Simulation summary

* amorphous gallium-oxygen (40 at.% Ga and 60 at.% O), Sn_{Ga} defect, site-averaged: HSE06 (remark: this method missed its lab check; a learned potential made the glass; often inside a band) vertical transition level (0 → -1) relative to the valence band maximum 3.97 eV, vertical charge transition level below the CBM, charge 0 to -1 -0.26 eV